Crystal  Method  Remark  Result
monoclinic Pd₇Se₂(001)/cubic Cu(100)  r2SCAN+rVV10  -  ideal work of separation 2.67 J/m²; closest atomic contact across the interface 2.47 Å; Φ(Pd₇Se₂) − Φ(Cu) 0.421 eV
rhombohedral KLuS₂(101̄1)/rhombohedral GeSb₂Te₄(0001)  r2SCAN+rVV10  -  ideal work of separation 0.230 J/m²; closest atomic contact across the interface 3.32 Å; dipole potential step across the interface -0.641 eV
tetragonal Ti₄O₅(101)/orthorhombic K₂Se₃(110)  r2SCAN+rVV10  this method failed a lab check: work of separation  ideal work of separation 3.05 J/m²
hexagonal NbSe₂(0001)/cubic LuNiSb(110)  r2SCAN+rVV10  this method failed a lab check: work of separation  ideal work of separation 1.55 J/m²
orthorhombic CaAg(111)/orthorhombic Te₂SO₇(110)  r2SCAN+rVV10  this method failed a lab check: work of separation  ideal work of separation 4.18 J/m²
orthorhombic MoO₃(100)/rhombohedral Al₂O₃(112̄3)  r2SCAN+rVV10  -  ideal work of separation 0.797 J/m²; closest atomic contact across the interface 1.83 Å; dipole potential step across the interface 0.586 eV
tetragonal AgAlTe₂(110)/SiC(110) (F4̄3m)  r2SCAN+rVV10  -  ideal work of separation 1.27 J/m²; closest atomic contact across the interface 1.99 Å; dipole potential step across the interface -0.367 eV
cubic Rh(100)/cubic InP(100)  r2SCAN+rVV10  this method failed a lab check: work of separation  ideal work of separation 3.68 J/m²
cubic BaO(100)/rhombohedral BiI₃(0001)  r2SCAN+rVV10  -  ideal work of separation 0.33 J/m²; closest atomic contact across the interface 3.16 Å; dipole potential step across the interface -0.97 eV
P63/mmc La(0001) on R-3 ScCl3(0001)  r2SCAN+rVV10  this method failed a lab check: work of separation  ideal work of separation 0.829 J/m²
tetragonal Zr₃Ge(110)/trigonal Si₃N₄(101̄0)  r2SCAN+rVV10  this method failed a lab check: work of separation  ideal work of separation 4.06 J/m²
monoclinic TaSe₃(101̄)/cubic Ta(110)  r2SCAN+rVV10  -  ideal work of separation 2.48 J/m²; closest atomic contact across the interface 2.46 Å; Φ(TaSe₃) − Φ(Ta) 0.260 eV